{"compound": "C12H12N10NiO4S2", "space_group": "P-1", "method": "r2SCAN+rVV10", "formation energy relative to the convex hull [meV atom⁻¹]": 210, "cohesive energy Ec [eV per atom]": 4.88, "theoretical density [g/cm³]": 1.80}
{"compound": "RbY(SeO4)2", "space_group": "P-3m1", "method": "DFT (r2SCAN)", "formation energy relative to the convex hull [meV atom⁻¹]": 22, "cohesive energy Ec [eV per atom]": 4.40, "theoretical density [g/cm³]": 3.42}
{"compound": "AgCs2F6", "space_group": "I4/mmm", "method": "DFT (r2SCAN)", "formation energy relative to the convex hull [meV atom⁻¹]": 0.0, "cohesive energy Ec [eV per atom]": 3.09, "theoretical density [g/cm³]": 4.37}
{"compound": "SrTeO3", "space_group": "P21/c", "method": "DFT (r2SCAN)", "formation energy relative to the convex hull [meV atom⁻¹]": 0.0, "cohesive energy Ec [eV per atom]": 4.62, "theoretical density [g/cm³]": 5.09, "formation enthalpy with spin-orbit coupling [eV per atom]": -2.096, "lab value": "SrTeO3 (phase not stated): density = 4.82 g/cm³"}
{"compound": "CsV3O(PO4)(P2O7)2", "space_group": "Cm", "method": "r2SCAN+U", "formation energy relative to the convex hull [meV atom⁻¹]": 0.0, "theoretical density [g/cm³]": 3.14}
{"compound": "AlTl2RbF6", "space_group": "R-3m", "method": "DFT (r2SCAN)", "formation energy relative to the convex hull [meV atom⁻¹]": 2, "cohesive energy Ec [eV per atom]": 4.34, "theoretical density [g/cm³]": 5.77, "formation enthalpy with spin-orbit coupling [eV per atom]": -2.923}
{"compound": "ordered SrMg0.25Zn0.75", "space_group": "Pmm2", "method": "DFT (r2SCAN)", "formation energy relative to the convex hull [meV atom⁻¹]": 37, "cohesive energy Ec [eV per atom]": 1.80, "theoretical density [g/cm³]": 3.55}
{"compound": "Y3SbO7", "space_group": "P-1", "method": "DFT (r2SCAN)", "formation energy relative to the convex hull [meV atom⁻¹]": 0.0, "cohesive energy Ec [eV per atom]": 6.41, "theoretical density [g/cm³]": 5.70, "formation enthalpy with spin-orbit coupling [eV per atom]": -3.239}
{"compound": "C40H28MnN2O6", "space_group": "P-1", "method": "r2SCAN+rVV10", "formation energy relative to the convex hull [meV atom⁻¹]": 215, "cohesive energy Ec [eV per atom]": 5.38, "theoretical density [g/cm³]": 1.55}
{"compound": "Bi2GdLi2Na", "space_group": "P-3m1", "method": "DFT (r2SCAN)", "formation energy relative to the convex hull [meV atom⁻¹]": 0.0, "cohesive energy Ec [eV per atom]": 2.91, "theoretical density [g/cm³]": 6.91, "formation enthalpy with spin-orbit coupling [eV per atom]": -0.753}
{"compound": "CsLiN2H4S2O6", "space_group": "P-1", "method": "DFT (r2SCAN)", "formation energy relative to the convex hull [meV atom⁻¹]": 73, "cohesive energy Ec [eV per atom]": 4.00, "theoretical density [g/cm³]": 2.71}
{"compound": "Np2SrS5", "space_group": "P21/c", "method": "DFT (r2SCAN)", "formation energy relative to the convex hull [meV atom⁻¹]": 0.0, "cohesive energy Ec [eV per atom]": 5.21, "theoretical density [g/cm³]": 6.56, "formation enthalpy with spin-orbit coupling [eV per atom]": -2.040}